trigonal KSrSmBr₆ (#163) by r2SCAN+rVV10 -> magnitude of e²qQ/h at the Sr site 10.4 MHz, highest pure quadrupole resonance frequency of strontium 1.73 MHz, bromine electric field gradient (V_zz) -7.16 ×10²¹ V/m², Br quadrupolar asymmetry parameter η_Q 0.78, magnitude of e²qQ/h at the Br site 53.4 MHz, highest pure quadrupole resonance frequency of bromine 29.3 MHz
Ti4HgGaN2 (P-6m2) by r2SCAN meta-GGA -> magnitude of e²qQ/h at the N site 0.024 MHz
tetragonal Zr₅SbAs₂ (#140) by r2SCAN meta-GGA -> magnitude of e²qQ/h at the As site 46.0 MHz, highest pure quadrupole resonance frequency of arsenic 24.0 MHz
BaCu2Al5 (Immm) by r2SCAN meta-GGA -> magnitude of e²qQ/h at the Cu site 3.38 MHz, highest pure quadrupole resonance frequency of copper 1.87 MHz
Ac2MnInO6 (C2/m) by r2SCAN+U -> magnitude of e²qQ/h at the In site 163 MHz, highest pure quadrupole resonance frequency of indium 26.8 MHz, actinium electric field gradient (V_zz) 21.3 ×10²¹ V/m², Ac quadrupolar asymmetry parameter η_Q 0.90
tetragonal Zn₄AsNI₂ (#82) by r2SCAN meta-GGA -> magnitude of e²qQ/h at the As site 15.6 MHz, highest pure quadrupole resonance frequency of arsenic 7.78 MHz, nitrogen electric field gradient (V_zz) 0.69 ×10²¹ V/m², N quadrupolar asymmetry parameter η_Q 0.00, magnitude of e²qQ/h at the N site 0.342 MHz, highest pure quadrupole resonance frequency of nitrogen 0.256 MHz
hexagonal CrN (#194) by r2SCAN meta-GGA -> magnitude of e²qQ/h at the N site 0.330 MHz, highest pure quadrupole resonance frequency of nitrogen 0.271 MHz
Sr2MnSbSe5 (Cmc21) by r2SCAN+rVV10 -> magnitude of e²qQ/h at the Sb site 146 MHz, highest pure quadrupole resonance frequency of antimony 43.9 MHz
tetragonal CaIrZnSi₂ (#119) by r2SCAN meta-GGA -> magnitude of e²qQ/h at the Zn site 2.07 MHz, highest pure quadrupole resonance frequency of zinc 0.621 MHz, Si quadrupolar asymmetry parameter η_Q 0.33
rhombohedral Ba₂Pd₂Ag₁₅ (#166) by r2SCAN meta-GGA -> magnitude of e²qQ/h at the Pd site 51.5 MHz, highest pure quadrupole resonance frequency of palladium 15.5 MHz
Sc2TiAl (P4/mmm) by r2SCAN meta-GGA -> magnitude of e²qQ/h at the Ti site 17.0 MHz, highest pure quadrupole resonance frequency of titanium 3.64 MHz, aluminum electric field gradient (V_zz) -0.22 ×10²¹ V/m², Al quadrupolar asymmetry parameter η_Q 0.00, magnitude of e²qQ/h at the Al site 0.769 MHz, highest pure quadrupole resonance frequency of aluminum 0.231 MHz
YRhGe (Cmcm) by r2SCAN meta-GGA -> magnitude of e²qQ/h at the Ge site 21.1 MHz, highest pure quadrupole resonance frequency of germanium 3.38 MHz
CaCuGa6 (P4/mmm) by r2SCAN meta-GGA -> magnitude of e²qQ/h at the Cu site 5.85 MHz, highest pure quadrupole resonance frequency of copper 2.92 MHz
Mg2Mn3VS8 (C2/m) by r2SCAN meta-GGA -> magnitude of e²qQ/h at the V site 7.27 MHz, highest pure quadrupole resonance frequency of vanadium 1.49 MHz
tetragonal CoIrGe₄ (#123) by r2SCAN meta-GGA -> magnitude of e²qQ/h at the Ge site 18.6 MHz, highest pure quadrupole resonance frequency of germanium 3.05 MHz
monoclinic TlAgBe₂Cl₆ (#15) by r2SCAN meta-GGA -> magnitude of e²qQ/h at the Be site 0.373 MHz, highest pure quadrupole resonance frequency of beryllium 0.199 MHz